gallium nitride/amorphous Tm$_{0.7}$Al$_{0.3}$O$_{1.29}$N$_{0.14}$ interface; dielectric-dependent PBE0 (remark: a learned potential made the glass; 4f levels left out); computed insulator bandgap E$_g$ 5.088 eV
silicon/amorphous P$_2$Zr$_2$O$_9$ interface; dielectric-dependent PBE0 (remark: a learned potential made the glass; this method failed its lab check); computed insulator bandgap E$_g$ 7.613 eV
gallium nitride/amorphous Ba$_2$Y$_2$O$_5$ interface; dielectric-dependent PBE0 (remark: a learned potential made the glass); computed insulator bandgap E$_g$ 4.51 eV
amorphous Ge2Sc2O7 on GaN; dielectric-dependent PBE0 (remark: a learned potential made the glass); computed insulator bandgap E$_g$ 5.99 eV
4H-SiC/amorphous AlYO$_3$ interface; dielectric-dependent PBE0 (remark: a learned potential made the glass); computed insulator bandgap E$_g$ 6.418 eV
gallium nitride/amorphous Al$_{0.8}$Sc$_{0.2}$O$_{0.91}$N$_{0.39}$ interface; dielectric-dependent PBE0 (remark: a learned potential made the glass); computed insulator bandgap E$_g$ 5.23 eV
gallium nitride/amorphous Al$_2$Ti$_2$O$_7$ interface; dielectric-dependent PBE0 (remark: a learned potential made the glass); computed insulator bandgap E$_g$ 5.569 eV
4H-SiC/amorphous Zr$_{0.8}$Al$_{0.2}$O$_{1.9}$ interface; dielectric-dependent PBE0 (remark: a learned potential made the glass); computed insulator bandgap E$_g$ 5.80 eV
gallium nitride/amorphous Nb$_{0.5}$Sc$_{0.5}$O$_{1.22}$N$_{0.52}$ interface; dielectric-dependent PBE0 (remark: a learned potential made the glass); computed insulator bandgap E$_g$ 3.661 eV
gallium nitride/amorphous Be$_{0.5}$Ta$_{0.5}$O$_{1.5}$N$_{0.17}$ interface; dielectric-dependent PBE0 (remark: a learned potential made the glass); computed insulator bandgap E$_g$ 5.302 eV
gallium nitride/amorphous Si$_{0.8}$Sc$_{0.2}$O$_{1.9}$ interface; dielectric-dependent PBE0 (remark: a learned potential made the glass); computed insulator bandgap E$_g$ 9.05 eV
gallium nitride/amorphous Ga$_{0.7}$Ta$_{0.3}$O$_{1.8}$ interface; dielectric-dependent PBE0 (remark: a learned potential made the glass); computed insulator bandgap E$_g$ 5.65 eV
gallium nitride/amorphous Ta$_{0.6}$Zr$_{0.4}$O$_{2.3}$ interface; dielectric-dependent PBE0 (remark: a learned potential made the glass); computed insulator bandgap E$_g$ 5.486 eV
gallium nitride/amorphous BeSiO$_3$ interface; dielectric-dependent PBE0 (remark: a learned potential made the glass); computed insulator bandgap E$_g$ 8.98 eV